orthorhombic CaYCuSe₂S (space group Cmcm, no. 63)
functional: HSE06 with spin–orbit coupling
intrinsic carrier density at 900 K: 7.4e+14 cm⁻³

orthorhombic In₃VO₇ (space group Cmcm, no. 63)
functional: r2SCAN with spin–orbit coupling
intrinsic carrier density at 900 K: 1.4e+16 cm⁻³

arsenopyrite-type RhSb₂
functional: HSE06 with spin–orbit coupling
intrinsic carrier density at 300 K: 7.2e+17 cm⁻³
intrinsic carrier density at 600 K: 1.1e+19 cm⁻³
intrinsic carrier density at 900 K: 4.2e+19 cm⁻³

4H-SnS₂ (space group P6₃mc, no. 186)
functional: r2SCAN with spin–orbit coupling
intrinsic carrier density at 900 K: 1.8e+16 cm⁻³

orthorhombic CuAlTeS (space group I2₁2₁2₁, no. 24)
functional: r2SCAN with spin–orbit coupling
remark: The undoped crystal's own electrons and holes change the coefficient by 10 μV/K or more up to 10¹⁸ per cm³ at 900 K, and the second set's often at heavier doping and lower temperature too. Those values hang on the gap, and on giving electrons and holes the same relaxation time. r2SCAN usually makes a gap too narrow. HSE06 gives these bands a gap of 1.65 eV
intrinsic carrier density at 600 K: 7.4e+14 cm⁻³
intrinsic carrier density at 900 K: 6.8e+16 cm⁻³

LuAl3C3 (space group P63/mmc)
functional: r2SCAN with spin–orbit coupling
remark: The undoped crystal's own electrons and holes change the coefficient by 10 μV/K or more up to 10¹⁹ per cm³ at 600 K and up to 10²⁰ at 900 K, and the second set's often at heavier doping and lower temperature too. Those values, of which some even have their sign reversed, hang on the gap, and on giving electrons and holes the same relaxation time. r2SCAN usually makes a gap too narrow. HSE06 gives these bands a gap of 0.70 eV
intrinsic carrier density at 300 K: 6.5e+16 cm⁻³
intrinsic carrier density at 600 K: 2.8e+18 cm⁻³
intrinsic carrier density at 900 K: 1.3e+19 cm⁻³

monoclinic Cu₂ZnSiTe₂S₂ (space group C2, no. 5)
functional: HSE06 with spin–orbit coupling
intrinsic carrier density at 900 K: 1.6e+15 cm⁻³

cubic Mg₆Bi₂AsN (space group Fm3̄m, no. 225)
functional: HSE06 with spin–orbit coupling
intrinsic carrier density at 300 K: 6.5e+14 cm⁻³
intrinsic carrier density at 600 K: 1.1e+17 cm⁻³
intrinsic carrier density at 900 K: 1.2e+18 cm⁻³

D03 Cu₃Al
functional: r2SCAN with spin–orbit coupling
remark: The undoped crystal's own electrons and holes change the coefficient by 10 μV/K or more up to 10²¹ per cm³ at 300 K, up to 10²¹ at 600 K and up to 10²¹ at 900 K, and the second set's often at heavier doping and lower temperature too. Those values hang on the overlap, and on giving electrons and holes the same relaxation time. r2SCAN can close a real gap
intrinsic carrier density at 300 K: 1.8e+22 cm⁻³
intrinsic carrier density at 600 K: 1.8e+22 cm⁻³
intrinsic carrier density at 900 K: 1.8e+22 cm⁻³

Ca3AsN (space group Pm-3m)
functional: HSE06 with spin–orbit coupling
intrinsic carrier density at 900 K: 6.2e+15 cm⁻³

chalcopyrite AgGaSe₂
functional: r2SCAN with spin–orbit coupling
remark: The undoped crystal's own electrons and holes change the coefficient by 10 μV/K or more up to 10¹⁸ per cm³ at 900 K, and the second set's often at heavier doping and lower temperature too. Those values hang on the gap, and on giving electrons and holes the same relaxation time. r2SCAN usually makes a gap too narrow. HSE06 gives these bands a gap of 1.41 eV
intrinsic carrier density at 600 K: 3.8e+15 cm⁻³
intrinsic carrier density at 900 K: 1.4e+17 cm⁻³

orthorhombic BaCaMgBi₂ (space group Cmc2₁, no. 36)
functional: r2SCAN with spin–orbit coupling
remark: The undoped crystal's own electrons and holes change the coefficient by 10 μV/K or more up to 10¹⁸ per cm³ at 300 K, up to 10¹⁹ at 600 K and up to 10²⁰ at 900 K, and the second set's often at heavier doping and lower temperature too. Those values, of which some even have their sign reversed, hang on the gap, and on giving electrons and holes the same relaxation time. r2SCAN usually makes a gap too narrow. HSE06 gives these bands a gap of 0.11 eV
intrinsic carrier density at 300 K: 9.8e+17 cm⁻³
intrinsic carrier density at 600 K: 5.9e+18 cm⁻³
intrinsic carrier density at 900 K: 1.6e+19 cm⁻³